Computed values

When SnBeSe2 (space group P63mc, hexagonal) is calculated with rVV10, the lowest optical phonon at the zone centre (negative if imaginary) is 20.35 cm⁻¹.
When MgZrTeO6 (space group P312) (+2% biaxial strain in the (11-20) plane) is calculated with PBEsol, the lowest optical phonon at the zone centre (negative if imaginary) is 54.28 cm⁻¹.